DFT results

HfTi2Ni4Sb4 (I-42m, tetragonal) by DFT-r2SCAN → enthalpy of formation -0.64 eV/atom
K2SrP4O12 (I-4, tetragonal), K-site vacancy (V_K) by r2SCAN with HSE06 band edges (remark: further charges may be stable) → ε(0/-) − Ev 2.03 eV, Ec − ε(0/-) 5.61 eV
MgCu5Ga2 (P4/mmm, tetragonal) by DFT-r2SCAN → spectral width of the hyperbolic regime 0.00 eV, average interband ε₂ between 800 and 2500 nm 9.5
Sc2In3Ga3 (Pmmm) by DFT-r2SCAN → average Bader charge of Sc 1.40 e, average Bader charge of In -0.36 e, average Bader charge of Ga -0.58 e
Sc4CoSn (C2/c, monoclinic) by DFT-r2SCAN → 3d orbital population per Sc atom (occupied states) 1.8, band center ε_3d − EF of occupied Sc states -1.48 eV, 3d orbital population per Co atom (occupied states) 7.9, band center ε_3d − EF of occupied Co states -1.98 eV, 5s orbital population per Sn atom (occupied states) 1.5, band center ε_5s − EF of occupied Sn states -7.73 eV
Pb3Zn5S6Te2 (P3m1) by DFT-r2SCAN → mass per unit volume 5.397 g/cm^3, mean distance to the closest neighbouring atom 2.495 Å, lattice constant a 4.046 Å, c lattice constant 30.30 Å, average Pb-site bond length (4 nearest neighbors) 2.881 Å
cubic ZnSe (100)/tetragonal LaSF (001) stack by r2SCAN+rVV10 with HSE06 band edges → VBM of ZnSe relative to LaSF 1.43 eV, CBM of ZnSe relative to LaSF 1.42 eV
MoCu4Al3 (P4/mmm, tetragonal) by PBEsol+SOC → DOS within ~0.2 eV of EF 0.550 states/eV per atom
Pb2B2O5 (P1), C on O's site, site 1a at 0.9 0.43 0.41 by DFT-HSE06 (remark: further charges may be stable) → ε(0/2-) − Ev 2.56 eV, Ec − ε(0/2-) 1.21 eV
Tl6I3ClF2 (C2/m, monoclinic) by r2SCAN+rVV10 → 6s orbital population per Tl atom (occupied states) 1.9, normalized first moment of the occupied Tl 6s projected density of states about the VBM -4.27 eV, 6p orbital population per Tl atom (occupied states) 0.7, normalized first moment of the occupied Tl 6p projected density of states about the VBM -3.13 eV, 5p orbital population per I atom (occupied states) 5.2, normalized first moment of the occupied I 5p projected density of states about the VBM -1.89 eV
ZrIr3 in contact with 6H-SiC (000-1) by DFT-r2SCAN → interface energy per unit area 1.29 J/m2
Pd5GeP (P4/mmm) by DFT-r2SCAN → real dielectric function ε1(633 nm) -1.8, imaginary relative permittivity (2nk) at 633 nm 31